Simulation summary

[r2SCAN + spin-orbit coupling] bismuth scandate (space group Pnma), electrons in the conduction band: thermopower at 900 K for a doping level of 1e+18 cm⁻³ = -786 μV/K, thermopower at 900 K for a doping level of 1e+19 cm⁻³ = -588 μV/K, thermopower at 900 K for a doping level of 1e+20 cm⁻³ = -389 μV/K, thermopower at 900 K for a doping level of 1e+21 cm⁻³ = -192 μV/K
[r2SCAN + spin-orbit coupling] Ba3HfTi2O9 (space group P-3m1), holes: thermopower at 900 K for a doping level of 1e+18 cm⁻³ = 853 μV/K, thermopower at 900 K for a doping level of 1e+19 cm⁻³ = 654 μV/K, thermopower at 900 K for a doping level of 1e+20 cm⁻³ = 456 μV/K, thermopower at 900 K for a doping level of 1e+21 cm⁻³ = 258 μV/K
[HSE06 + spin-orbit coupling] Sr3SnTe4 (space group P4/mmm), electrons in the conduction band: thermopower at 900 K for a doping level of 1e+18 cm⁻³ = -560 μV/K, thermopower at 900 K for a doping level of 1e+19 cm⁻³ = -372 μV/K, thermopower at 900 K for a doping level of 1e+20 cm⁻³ = -199 μV/K, thermopower at 900 K for a doping level of 1e+21 cm⁻³ = -86 μV/K
[r2SCAN + spin-orbit coupling] palmierite-type strontium phosphate, electrons in the conduction band: thermopower at 900 K for a doping level of 1e+18 cm⁻³ = -681 μV/K, thermopower at 900 K for a doping level of 1e+19 cm⁻³ = -484 μV/K, thermopower at 900 K for a doping level of 1e+20 cm⁻³ = -298 μV/K, thermopower at 900 K for a doping level of 1e+21 cm⁻³ = -142 μV/K
[HSE06] TlHoS2 (space group R-3m), holes: thermopower at 900 K for a doping level of 1e+18 cm⁻³ = 516 μV/K, thermopower at 900 K for a doping level of 1e+19 cm⁻³ = 320 μV/K, thermopower at 900 K for a doping level of 1e+20 cm⁻³ = 144 μV/K
[HSE06 + spin-orbit coupling] CuAuS4 (space group P2/c), electrons in the conduction band: thermopower at 900 K for a doping level of 1e+18 cm⁻³ = -137 μV/K, thermopower at 900 K for a doping level of 1e+19 cm⁻³ = -471 μV/K, thermopower at 900 K for a doping level of 1e+20 cm⁻³ = -319 μV/K, thermopower at 900 K for a doping level of 1e+21 cm⁻³ = -132 μV/K
[r2SCAN + spin-orbit coupling] terlinguaite (Hg2OCl), holes: thermopower at 900 K for a doping level of 1e+18 cm⁻³ = 755 μV/K, thermopower at 900 K for a doping level of 1e+19 cm⁻³ = 556 μV/K, thermopower at 900 K for a doping level of 1e+20 cm⁻³ = 359 μV/K, thermopower at 900 K for a doping level of 1e+21 cm⁻³ = 164 μV/K
[HSE06 + spin-orbit coupling] CuSnSeF (space group P4/nmm), electrons in the conduction band: thermopower at 900 K for a doping level of 1e+18 cm⁻³ = -641 μV/K, thermopower at 900 K for a doping level of 1e+19 cm⁻³ = -454 μV/K, thermopower at 900 K for a doping level of 1e+20 cm⁻³ = -264 μV/K, thermopower at 900 K for a doping level of 1e+21 cm⁻³ = -112 μV/K
[r2SCAN + spin-orbit coupling] sodium thiocyanate (space group Pnma), electrons in the conduction band: thermopower at 900 K for a doping level of 1e+18 cm⁻³ = -795 μV/K, thermopower at 900 K for a doping level of 1e+19 cm⁻³ = -597 μV/K, thermopower at 900 K for a doping level of 1e+20 cm⁻³ = -399 μV/K, thermopower at 900 K for a doping level of 1e+21 cm⁻³ = -206 μV/K
[HSE06 + spin-orbit coupling] Sn2Sb2Te5 (space group P-3m1), holes: thermopower at 900 K for a doping level of 1e+18 cm⁻³ = 139 μV/K, thermopower at 900 K for a doping level of 1e+19 cm⁻³ = 205 μV/K, thermopower at 900 K for a doping level of 1e+20 cm⁻³ = 232 μV/K
[r2SCAN + spin-orbit coupling] SrTiTeO6 (space group P312), holes (remark: The holes are so heavy that they may hop rather than move in bands, which the calculation assumes): thermopower at 900 K for a doping level of 1e+18 cm⁻³ = 859 μV/K, thermopower at 900 K for a doping level of 1e+19 cm⁻³ = 660 μV/K, thermopower at 900 K for a doping level of 1e+20 cm⁻³ = 462 μV/K, thermopower at 900 K for a doping level of 1e+21 cm⁻³ = 264 μV/K
[HSE06 + spin-orbit coupling] Cs2Li2TiO4 (space group P-1), electrons in the conduction band: thermopower at 900 K for a doping level of 1e+18 cm⁻³ = -570 μV/K, thermopower at 900 K for a doping level of 1e+19 cm⁻³ = -373 μV/K, thermopower at 900 K for a doping level of 1e+20 cm⁻³ = -186 μV/K, thermopower at 900 K for a doping level of 1e+21 cm⁻³ = -56 μV/K
[HSE06 + spin-orbit coupling] HfZrTiPd4As4 (space group Pm), electrons in the conduction band: thermopower at 900 K for a doping level of 1e+18 cm⁻³ = 11 μV/K, thermopower at 900 K for a doping level of 1e+19 cm⁻³ = 10 μV/K, thermopower at 900 K for a doping level of 1e+20 cm⁻³ = 2 μV/K, thermopower at 900 K for a doping level of 1e+21 cm⁻³ = -38 μV/K
[r2SCAN + spin-orbit coupling] Ti3TeO8 (space group P1), holes (remark: The holes are so heavy that they may hop rather than move in bands, which the calculation assumes): thermopower at 900 K for a doping level of 1e+18 cm⁻³ = 778 μV/K, thermopower at 900 K for a doping level of 1e+19 cm⁻³ = 580 μV/K, thermopower at 900 K for a doping level of 1e+20 cm⁻³ = 380 μV/K, thermopower at 900 K for a doping level of 1e+21 cm⁻³ = 175 μV/K
[HSE06 + spin-orbit coupling] monoclinic silicon arsenide, holes: thermopower at 900 K for a doping level of 1e+18 cm⁻³ = 625 μV/K, thermopower at 900 K for a doping level of 1e+19 cm⁻³ = 426 μV/K, thermopower at 900 K for a doping level of 1e+20 cm⁻³ = 227 μV/K, thermopower at 900 K for a doping level of 1e+21 cm⁻³ = 56 μV/K
[r2SCAN + spin-orbit coupling] AgCu3In4Te8 (space group P1), electrons (remark: The undoped crystal's own electrons and holes change the coefficient by 10 μV/K or more up to 10¹⁸ per cm³ at 600 K and up to 10¹⁸ at 900 K, and the second set's often at heavier doping and lower temperature too. Those values hang on the gap, and on giving electrons and holes the same relaxation time. r2SCAN usually makes a gap too narrow. HSE06 gives these bands a gap of 0.75 eV): thermopower at 900 K for a doping level of 1e+18 cm⁻³ = -166 μV/K, thermopower at 900 K for a doping level of 1e+19 cm⁻³ = -180 μV/K, thermopower at 900 K for a doping level of 1e+20 cm⁻³ = -140 μV/K
[HSE06 + spin-orbit coupling] SnGeO4 (space group I41md), electrons in the conduction band: thermopower at 900 K for a doping level of 1e+18 cm⁻³ = -458 μV/K, thermopower at 900 K for a doping level of 1e+19 cm⁻³ = -264 μV/K, thermopower at 900 K for a doping level of 1e+20 cm⁻³ = -101 μV/K
[r2SCAN + spin-orbit coupling] Cs2SrV4O12 (space group P4/mmm), electrons in the conduction band: thermopower at 900 K for a doping level of 1e+18 cm⁻³ = -778 μV/K, thermopower at 900 K for a doping level of 1e+19 cm⁻³ = -580 μV/K, thermopower at 900 K for a doping level of 1e+20 cm⁻³ = -382 μV/K, thermopower at 900 K for a doping level of 1e+21 cm⁻³ = -190 μV/K
[HSE06 + spin-orbit coupling] Ba3SrSn2O6 (space group P-3m1), electrons in the conduction band: thermopower at 900 K for a doping level of 1e+18 cm⁻³ = -680 μV/K, thermopower at 900 K for a doping level of 1e+19 cm⁻³ = -482 μV/K, thermopower at 900 K for a doping level of 1e+20 cm⁻³ = -291 μV/K, thermopower at 900 K for a doping level of 1e+21 cm⁻³ = -140 μV/K
[r2SCAN + spin-orbit coupling] Cu2MgSnTe4 (space group I-4), electrons in the conduction band (remark: The undoped crystal's own electrons and holes change the coefficient by 10 μV/K or more up to 10¹⁹ per cm³ at 300 K, up to 10¹⁹ at 600 K and up to 10²⁰ at 900 K, and the second set's often at heavier doping and lower temperature too. Those values hang on the gap, and on giving electrons and holes the same relaxation time. r2SCAN usually makes a gap too narrow. HSE06 gives these bands a gap of 0.54 eV): thermopower at 900 K for a doping level of 1e+18 cm⁻³ = -43 μV/K, thermopower at 900 K for a doping level of 1e+19 cm⁻³ = -64 μV/K, thermopower at 900 K for a doping level of 1e+20 cm⁻³ = -145 μV/K, thermopower at 900 K for a doping level of 1e+21 cm⁻³ = -85 μV/K
[r2SCAN + spin-orbit coupling] CsAlF4·2H2O (space group C2/c), electrons: thermopower at 900 K for a doping level of 1e+18 cm⁻³ = -549 μV/K, thermopower at 900 K for a doping level of 1e+19 cm⁻³ = -352 μV/K, thermopower at 900 K for a doping level of 1e+20 cm⁻³ = -167 μV/K
[r2SCAN + spin-orbit coupling] bismutocolumbite (bismuth niobate), electrons in the conduction band: thermopower at 900 K for a doping level of 1e+18 cm⁻³ = -783 μV/K, thermopower at 900 K for a doping level of 1e+19 cm⁻³ = -585 μV/K, thermopower at 900 K for a doping level of 1e+20 cm⁻³ = -386 μV/K, thermopower at 900 K for a doping level of 1e+21 cm⁻³ = -190 μV/K
[r2SCAN + spin-orbit coupling] Tl3SbS4 (space group P-1), holes: thermopower at 900 K for a doping level of 1e+18 cm⁻³ = 707 μV/K, thermopower at 900 K for a doping level of 1e+19 cm⁻³ = 510 μV/K, thermopower at 900 K for a doping level of 1e+20 cm⁻³ = 312 μV/K, thermopower at 900 K for a doping level of 1e+21 cm⁻³ = 123 μV/K
[HSE06 + spin-orbit coupling] indium β-alumina (InAl11O17), holes: thermopower at 900 K for a doping level of 1e+18 cm⁻³ = 767 μV/K, thermopower at 900 K for a doping level of 1e+19 cm⁻³ = 569 μV/K, thermopower at 900 K for a doping level of 1e+20 cm⁻³ = 370 μV/K, thermopower at 900 K for a doping level of 1e+21 cm⁻³ = 164 μV/K
[HSE06 + spin-orbit coupling] BaNb2O6 (space group Pbam), electrons: thermopower at 900 K for a doping level of 1e+18 cm⁻³ = -747 μV/K, thermopower at 900 K for a doping level of 1e+19 cm⁻³ = -549 μV/K, thermopower at 900 K for a doping level of 1e+20 cm⁻³ = -353 μV/K, thermopower at 900 K for a doping level of 1e+21 cm⁻³ = -176 μV/K
[r2SCAN + spin-orbit coupling] Fe2P-type Pt2Ge (space group P-62m), holes (remark: The undoped crystal's own electrons and holes change the coefficient by 10 μV/K or more up to 10²¹ per cm³ at 300 K, up to 10²¹ at 600 K and up to 10²¹ at 900 K, and the second set's often at heavier doping and lower temperature too. Those values hang on the overlap, and on giving electrons and holes the same relaxation time. HSE06 gives these bands no gap): thermopower at 900 K for a doping level of 1e+18 cm⁻³ = 8 μV/K, thermopower at 900 K for a doping level of 1e+19 cm⁻³ = 8 μV/K, thermopower at 900 K for a doping level of 1e+20 cm⁻³ = 8 μV/K, thermopower at 900 K for a doping level of 1e+21 cm⁻³ = 8 μV/K
[HSE06 + spin-orbit coupling] gallium arsenide (space group P42/mnm), holes: thermopower at 900 K for a doping level of 1e+18 cm⁻³ = 604 μV/K, thermopower at 900 K for a doping level of 1e+19 cm⁻³ = 408 μV/K, thermopower at 900 K for a doping level of 1e+20 cm⁻³ = 225 μV/K, thermopower at 900 K for a doping level of 1e+21 cm⁻³ = 98 μV/K
[r2SCAN + spin-orbit coupling] zirconium pentatelluride (space group Cmcm), holes (remark: The undoped crystal's own electrons and holes change the coefficient by 10 μV/K or more up to 10¹⁹ per cm³ at 300 K, up to 10²⁰ at 600 K and up to 10²⁰ at 900 K, and the second set's often at heavier doping and lower temperature too. Those values, of which some even have their sign reversed, hang on the gap, and on giving electrons and holes the same relaxation time. r2SCAN usually makes a gap too narrow. HSE06 gives these bands a gap of 0.07 eV): thermopower at 900 K for a doping level of 1e+18 cm⁻³ = -29 μV/K, thermopower at 900 K for a doping level of 1e+20 cm⁻³ = 85 μV/K, thermopower at 900 K for a doping level of 1e+21 cm⁻³ = 55 μV/K
[HSE06 + spin-orbit coupling] aluminum vanadate (space group P63mc), holes: thermopower at 900 K for a doping level of 1e+18 cm⁻³ = 854 μV/K, thermopower at 900 K for a doping level of 1e+19 cm⁻³ = 656 μV/K, thermopower at 900 K for a doping level of 1e+20 cm⁻³ = 457 μV/K, thermopower at 900 K for a doping level of 1e+21 cm⁻³ = 258 μV/K
[HSE06 + spin-orbit coupling] α-zinc metaphosphate, holes: thermopower at 900 K for a doping level of 1e+18 cm⁻³ = 881 μV/K, thermopower at 900 K for a doping level of 1e+19 cm⁻³ = 683 μV/K, thermopower at 900 K for a doping level of 1e+20 cm⁻³ = 485 μV/K, thermopower at 900 K for a doping level of 1e+21 cm⁻³ = 287 μV/K
[r2SCAN + spin-orbit coupling] Cu2In2Te3S (space group C2), holes (remark: The undoped crystal's own electrons and holes change the coefficient by 10 μV/K or more up to 10¹⁸ per cm³ at 600 K and up to 10¹⁹ at 900 K, and the second set's often at heavier doping and lower temperature too. Those values, of which some even have their sign reversed, hang on the gap, and on giving electrons and holes the same relaxation time. r2SCAN usually makes a gap too narrow. HSE06 gives these bands a gap of 0.85 eV): thermopower at 900 K for a doping level of 1e+18 cm⁻³ = -118 μV/K, thermopower at 900 K for a doping level of 1e+19 cm⁻³ = 238 μV/K, thermopower at 900 K for a doping level of 1e+20 cm⁻³ = 267 μV/K, thermopower at 900 K for a doping level of 1e+21 cm⁻³ = 123 μV/K
[r2SCAN + spin-orbit coupling] SrLa2HfO6 (space group R3), holes: thermopower at 900 K for a doping level of 1e+18 cm⁻³ = 854 μV/K, thermopower at 900 K for a doping level of 1e+19 cm⁻³ = 655 μV/K, thermopower at 900 K for a doping level of 1e+20 cm⁻³ = 457 μV/K, thermopower at 900 K for a doping level of 1e+21 cm⁻³ = 259 μV/K